Crystal & Symmetry & Theory & Cell volume [Å³] & Number of formula units Z \\
\hline
monoclinic BaCu$_{2}$SiSe$_{2}$Te$_{2}$ & No. 5 & PBEsol & 420.2 & 2 \\